Simulation summary

HSE06 gives Au replacing La (AuLa) in melt-quenched amorphous LaO (atomic ratio La:O = 40:60) (remark: this method missed its lab check; a learned potential made the glass; only 2 of 5 sites gave a value) a standard deviation over sites of the vertical level above valence band (charge -2 to -1) of 0.13 eV.